| crystal | space group | functional | result |
|---|---|---|---|
| Co1 In2 | #70 | DFT (PBE) | volume of the conventional unit cell 897.1 Å³; number of atoms in the cell 48; volume per atom 18.69 Å³ |
| Gd2 I2 Si1 | #164 | r²SCAN+rVV10 | volume of the unit cell 165.9 Å³; number of formula units Z 1; volume per atom 33.17 Å³ |
| SnTe | R3m | DFT (r2SCAN) | unit cell volume (hexagonal axes, 6 atoms) 197.1 Å³ |
| Bi1 F2 O1 Tl1 | #11 | DFT (r2SCAN) | cell volume V 200.2 Å³; number of formula units Z 2; volume per atom 20.02 Å³ |
| C1 Na1 O1 P1 | #160 | DFT (LDA) | cell volume (hexagonal axes) 222.0 Å³; number of atoms in the cell 12; volume per atom 18.50 Å³ |
| Cu1 Pt1 Y2 | #38 | PET-OMat-S (machine-learned potential) | unit cell volume 176.4 Å³; number of formula units Z 2; volume per atom 22.05 Å³ |
| Br6 Ni1 Pb1 Rb2 | #225 | r²SCAN+U+rVV10 | unit cell volume (40 atoms) 1311 Å³; volume per atom 32.78 Å³ |
| Zr2Ru3Bi2 | R3m | DFT (r2SCAN) | cell volume V (hexagonal axes, 21 atoms) 405.5 Å³ |